Task: estimate the r2SCAN+SOC result for YZr3N4 in P63/mmc.
Answer: cell volume V (16 atoms) 201.4 Å³ and volume per atom 12.59 Å³

Q: What does r²SCAN give for Rh2W in I4_1/amd?
A: The unit cell volume (24 atoms) is 343.1 Å³ and the volume per atom is 14.30 Å³.

Q: What does r2SCAN+rVV10 give for PaBr3Cl in Cmcm?
A: The cell volume is 681.4 Å³ and the number of atoms in the cell is 20.

Q: What does PET-OMat-S (machine-learned potential) give for SnNiCuAu in Ama2?
A: The cell volume (Z = 4) is 246.8 Å³.

Q: What does r²SCAN give for ordered In0.6Al0.4P in Imm2?
A: The unit cell volume (20 atoms) is 469.6 Å³.

Task: estimate the PBE+rVV10L result for 2H-tantalum disulfide.
Answer: volume of the conventional unit cell (Z = 2) 119.4 Å³ and volume per atom 19.90 Å³

Q: What does r²SCAN give for WScO4 in Cmmm?
A: The cell volume (Z = 2) is 139.0 Å³ and the volume per atom is 11.58 Å³.

Task: estimate the r²SCAN result for AlWO4 in Cmmm.
Answer: cell volume V (Z = 2) 119.2 Å³

Q: What does r²SCAN give for Al5Y2C5 in P-6m2?
A: The volume of the conventional unit cell (Z = 1) is 160.8 Å³.

Q: What does r²SCAN give for LuO2 in P4/nmm?
A: The volume of the unit cell is 64.20 Å³ and the number of atoms in the cell is 6.

Task: estimate the HSEsol+SOC result for Al2InMg2 in P2/m.
Answer: unit cell volume 100.2 Å³, number of formula units Z 1 and volume per atom 20.03 Å³

Q: What does r2SCAN+U+rVV10 give for FeCl3 in C2/c?
A: The conventional cell volume is 387.4 Å³, the number of atoms in the cell is 16 and the volume per atom is 24.21 Å³.

Task: estimate the PBEsol result for Si4CSn2Ge in P1.
Answer: cell volume V 314.3 Å³ and number of formula units Z 2

Q: What does PET-OMat-S (machine-learned potential) give for Al4AgLaGe2 in R-3m?
A: The unit cell volume (hexagonal axes, Z = 3) is 510.5 Å³ and the volume per atom is 21.27 Å³.

Q: What does MEAM (force field) give for B2 nickel monoaluminide in Pm-3m?
A: The cell volume is 23.81 Å³ and the number of formula units Z is 1.

Task: estimate the r²SCAN result for Al4La3O7 in I4/mmm.
Answer: unit cell volume 362.6 Å³, number of formula units Z 2 and volume per atom 12.95 Å³